Crystal & Symmetry & Functional & Phonon-limited resistivity at 300 K along the best direction in r2SCAN, with any correction for spin-orbit coupling [μΩ cm] \\
\hline
RuMoNb6 & I4/mmm & DFT-r2SCAN & 6.94 \\